First-principles data

compound & symmetry & theory & calculated energy gap [eV] \\
\hline
C11H15N3OS & P-1 & HSE06 & 3.73 \\
Ni5Al3 & Cmmm & optB88-vdW & 0.00 \\
Cs₂SrPuO₆ & Fm-3m, cubic & HSE06 & 2.47 \\
Mn₃N & P6₃22, hexagonal & r2SCAN & 0.00 \\
Cs2AgCd & R3m & vdW-DF3-opt2 & 0.00 \\
K₂NaSbO₄ & I-4, tetragonal & DSH & 7.00 \\
Ba₂Pu₃O₈ & C2/m, monoclinic & r2SCAN & 0.72 \\
Sr₂MgIn₃Sn₄ & P-4m2, tetragonal & r2SCAN & 0.00 \\